With DFT (PBEsol), we obtain for Nb₃V₃Ga₂ [R32, rhombohedral] (remark: doubtful; another spin order may be lower) a net moment per formula unit of 1.18 μB.
Calculations on Ac₅CoSe₄ [R3̄m, rhombohedral] with DFT (PBEsol) yield a net moment per formula unit of 0.00 μB.
Calculations on lithium borocarbide [P6₃/mmc, hexagonal] with hybrid DFT (HSE06) yield a net moment per formula unit of 0.00 μB.
With r2SCAN+rVV10, we obtain for Nb₄MoSe₁₀ [R3m, rhombohedral] a net moment per formula unit of 3.50 μB.
Calculations on NaPd₆Si₄ [P6̄m2, hexagonal] with DFT (r2SCAN) yield a net moment per formula unit of 0.00 μB.
Calculations on NaLiS [Pnma, orthorhombic] with r2SCAN+rVV10 yield a net moment per formula unit of 0.00 μB.
Calculations on KSrMnI₅ [C2/c, monoclinic] with r2SCAN+U+rVV10 yield a net moment per formula unit of 0.00 μB.
With DFT (r2SCAN), we obtain for La₂Au₅Sn₃ [C2/c, monoclinic] a net moment per formula unit of 0.00 μB.
With DFT (r2SCAN), we obtain for WC-type chromium monocarbide [P6̄m2, hexagonal] a net moment per formula unit of 0.00 μB.
With DFT (PBEsol), we obtain for manganese copper nitride [P4̄m2, tetragonal] a net moment per formula unit of 0.00 μB.
Calculations on Ag₁₂CuAu₃Te₆S₂ [R32, rhombohedral] with r2SCAN+rVV10 yield a net moment per formula unit of 0.00 μB.
With r2SCAN+rVV10, we obtain for Cs₄Ce₃YS₈ [R3̄m, rhombohedral] a net moment per formula unit of 1.00 μB.
Calculations on TiTaCS₂ [Pnma, orthorhombic] with DFT (r2SCAN) yield a net moment per formula unit of 0.00 μB.
Calculations on Mg₆BeB₁₄O₂₆F₄ [F23, cubic] with DFT (r2SCAN) yield a net moment per formula unit of 0.00 μB.
With r2SCAN+rVV10, we obtain for Mg₂PbBi₂ [P3̄m1, trigonal] a net moment per formula unit of 0.00 μB.
With hybrid DFT (HSE06), we obtain for TlAgW₂O₈ [P2/c, monoclinic] a net moment per formula unit of 0.00 μB.